[MACE-MPA-0 (machine-learned potential)] Li2VOsO6 (space group R3, no. 146): conventional cell volume (hexagonal axes) = 300.1 Å³, number of atoms in the cell = 30
[DFT-r2SCAN] LaCuSnS3 (space group P21/m, no. 11): unit cell volume (Z = 2) = 287.4 Å³
[DFT-PBE] IrCoSi2 (space group Pmn21, no. 31): conventional cell volume = 104.8 Å³, number of formula units Z = 2, volume per atom = 13.10 Å³
[DFT-r2SCAN] Ta3Fe2Si (space group P-1, no. 2): conventional cell volume (60 atoms) = 867.6 Å³
[r2SCAN+rVV10] InZrN2 (space group P4/mmm, no. 123): unit-cell volume (4 atoms) = 50.34 Å³
[HSEsol+SOC] W5Mo3 (space group P4/mmm): cell volume (8 atoms) = 123.4 Å³
[DFT-r2SCAN] ZrTiCu (space group P4/nmm, no. 129): volume of the conventional unit cell = 102.9 Å³, number of atoms in the cell = 6, volume per atom = 17.14 Å³
[DFT-PBEsol] lithium gallium ditelluride (space group P4/mmm, no. 123): unit cell volume = 95.11 Å³, number of formula units Z = 1
[PET-OMat-S (machine-learned potential)] CsMgAuTe2 (space group Cmme, no. 67): unit cell volume = 752.1 Å³, number of atoms in the cell = 20, volume per atom = 37.60 Å³
[DFT-HSE06] Ag3TlBi2O6 (space group C2/m, no. 12): unit cell volume (24 atoms) = 423.6 Å³
[DFT-r2SCAN] Na2Mg3Pb2 (space group Ibam, no. 72): conventional cell volume (Z = 4) = 733.3 Å³, volume per atom = 26.19 Å³
[PET-OMat-S (machine-learned potential)] ZrTaC2 (space group P4/mmm, no. 123): conventional cell volume (4 atoms) = 48.10 Å³
[DFT-PBEsol] ZnIn2Se3S (space group Cm, no. 8): unit cell volume = 361.0 Å³, number of atoms in the cell = 14
[DFT-r2SCAN] AcCdInO4 (space group Pnma, no. 62): unit cell volume = 402.9 Å³, number of formula units Z = 4
[DFT (LDA)] Mo4Ir (space group I4/m, no. 87): unit cell volume (10 atoms) = 149.4 Å³, volume per atom = 14.94 Å³
[r2SCAN+D3(BJ)] monoclinic hafnium(IV) oxide: volume of the conventional unit cell = 137.3 Å³, number of atoms in the cell = 12
[PET-OMat-S (machine-learned potential)] CdMgSSe (space group P3m1, no. 156): unit-cell volume (12 atoms) = 318.0 Å³
[MACE-MPA-0 (machine-learned potential)] In4GaP3As2 (space group R3m, no. 160): volume of the conventional unit cell (hexagonal axes) = 802.3 Å³, number of formula units Z = 3
[DFT-PBEsol] SrCaCdP2 (space group Cmc21, no. 36): cell volume V = 483.7 Å³, number of formula units Z = 4
[DFT-r2SCAN] Ba2TlPCl2 (space group P-6m2, no. 187): cell volume = 209.1 Å³, number of formula units Z = 1, volume per atom = 34.85 Å³
[DFT-PBEsol] copper gallium ditelluride (space group R3m, no. 160): unit cell volume (hexagonal axes) = 323.3 Å³, number of formula units Z = 3
[OFR2] Li6S2Se (space group I4/mmm, no. 139): unit cell volume = 283.0 Å³, number of formula units Z = 2
[DFT (LDA)] hcp copper (space group P63/mmc, no. 194): unit cell volume (2 atoms) = 21.78 Å³
[DFT-PBEsol] RbLi2BiBr3Cl3 (space group P1, no. 1): cell volume V (10 atoms) = 313.6 Å³
[DFT-r2SCAN] NaAgAl2S4 (space group I-42m): unit cell volume = 349.6 Å³, number of atoms in the cell = 16
[DFT-r2SCAN] ScFeO3 (space group R-3c): unit cell volume (hexagonal axes, 30 atoms) = 321.3 Å³
[DFT-r2SCAN] Al3In5P2Sb6 (space group Pm, no. 6): unit cell volume = 488.0 Å³, number of formula units Z = 1
[r2SCAN+rVV10] A15 Ta3Pt: conventional cell volume (8 atoms) = 136.5 Å³
[PET-OMat-S (machine-learned potential)] Pb3CdSe4 (space group R-3m, no. 166): cell volume V (hexagonal axes, 24 atoms) = 680.4 Å³
[DFT-r2SCAN] Ba2Ca2As2O (space group I4/mmm, no. 139): conventional cell volume = 377.4 Å³, number of formula units Z = 2
[PET-MAD-S 1.6 (machine-learned potential)] Ta2V2CN (space group P-3m1, no. 164): volume of the conventional unit cell (Z = 1) = 73.08 Å³, volume per atom = 12.18 Å³
[SCAN] Sr2Ge (space group Fm-3m): cell volume = 445.0 Å³, number of atoms in the cell = 12